First-principles data

AM05 gives monoclinic RbAg2AuSe2 (C2/m) a volume of the conventional unit cell (Z = 2) of 380.8 Å³.
r²SCAN gives PbTiO2S (P4/mmm) a unit cell volume of 77.03 Å³ and a number of atoms in the cell of 5.
rev-vdW-DF2 gives orthorhombic SbH3 (Ama2) (remark: doubtful) a unit-cell volume of 281.8 Å³ and a number of atoms in the cell of 16.
r2SCAN+rVV10 predicts that tetragonal NaBi2 (P4/nmm) has a unit-cell volume (6 atoms) of 221.0 Å³ and a volume per atom of 36.84 Å³.
HSE12 gives MgPtSi (F-43m) a unit-cell volume of 207.6 Å³, a number of atoms in the cell of 12 and a volume per atom of 17.30 Å³.
GGA-PBEsol gives chalcopyrite ZnSiAs2 a unit cell volume of 340.5 Å³, a number of atoms in the cell of 16 and a volume per atom of 21.28 Å³.
PET-OMat-S+D3(BJ) (machine-learned potential) predicts that Zr3SiO8 (R-3m) has a unit cell volume (hexagonal axes) of 378.6 Å³ and a number of atoms in the cell of 36.
r²SCAN gives triclinic Pt2GaB2 (P-1) a cell volume V (Z = 12) of 723.6 Å³.
r²SCAN predicts that orthorhombic MgAlH5 (C2221) has a volume of the unit cell of 248.9 Å³ and a number of atoms in the cell of 28.
GGA-PBEsol gives monoclinic Cu4In3GaO8 (C2/m) a unit cell volume of 415.9 Å³, a number of formula units Z of 2 and a volume per atom of 13.00 Å³.
r²SCAN gives Tb2S3 (Pnma) a unit cell volume (Z = 4) of 435.4 Å³.
r2SCAN+U+rVV10 gives rhombohedral Na2SrMnCl6 (R3) a unit cell volume (hexagonal axes) of 759.9 Å³, a number of atoms in the cell of 30 and a volume per atom of 25.33 Å³.
optB88-vdW gives B2 InY (Pm-3m) a volume of the unit cell of 53.13 Å³ and a number of atoms in the cell of 2.
r²SCAN predicts that triclinic La3RhPd (P-1) has a unit cell volume of 290.2 Å³ and a number of atoms in the cell of 10.
r2SCAN+rVV10 gives triclinic Bi3NbO5 (P-1) a cell volume V of 1262 Å³ and a number of atoms in the cell of 72.
GGA-PBE gives tetragonal Mn2Fe7Pt3Si8 (P4/mmm) a unit cell volume (20 atoms) of 238.8 Å³ and a volume per atom of 11.94 Å³.
r²SCAN predicts that trigonal LaInGe (P3m1) has a unit cell volume of 81.81 Å³, a number of atoms in the cell of 3 and a volume per atom of 27.27 Å³.
r²SCAN gives cubic FeAl (Pm-3m) a unit-cell volume of 23.13 Å³ and a number of atoms in the cell of 2.
GGA-PBEsol gives tetragonal CrNpO6 (P42/m) a cell volume V (Z = 2) of 320.2 Å³.
HSE predicts that tetragonal CdZnSi2As4 (I-4) has a unit-cell volume (16 atoms) of 365.2 Å³ and a volume per atom of 22.83 Å³.
r²SCAN predicts that Ni3Pt3Al2 (Fmmm) has a unit-cell volume of 416.2 Å³ and a number of atoms in the cell of 32.
HSE03 gives CrAuSe4 (P2/m) a volume of the conventional unit cell of 136.7 Å³, a number of atoms in the cell of 6 and a volume per atom of 22.78 Å³.
GGA-PBEsol predicts that cubic HfAuCuIn (F-43m) has a volume of the conventional unit cell of 277.5 Å³ and a number of atoms in the cell of 16.
r²SCAN gives tetragonal MgGeP2 (P-4m2) a volume of the unit cell of 87.56 Å³ and a number of atoms in the cell of 4.
PET-OMat-S (machine-learned potential) predicts that NiAs-type CoS has a cell volume of 50.17 Å³, a number of atoms in the cell of 4 and a volume per atom of 12.54 Å³.
GGA-PBEsol gives rhombohedral LuZnPO (R-3m) a conventional cell volume (hexagonal axes, Z = 6) of 371.2 Å³.
GGA-PBEsol predicts that tetragonal ThAsSe (P4/nmm) has a cell volume V (Z = 2) of 140.3 Å³.
rev-vdW-DF2 gives tetragonal ordered Hg0.5Zn0.5I2 (P-4m2) a unit cell volume (6 atoms) of 230.0 Å³.
r²SCAN predicts that Ta3V5Mo4Os4 (P-43m) has a unit cell volume of 237.4 Å³ and a number of formula units Z of 1.
PET-OMat-S (machine-learned potential) gives CaYPd4Si2P2 (P4mm) a cell volume V of 170.9 Å³, a number of formula units Z of 1 and a volume per atom of 17.09 Å³.
HSE predicts that monoclinic CsLiF2 (C2/c) has a unit cell volume of 581.8 Å³, a number of formula units Z of 8 and a volume per atom of 18.18 Å³.
r²SCAN predicts that MgGa2TiO6 (P-1) has a unit cell volume of 217.8 Å³ and a number of formula units Z of 2.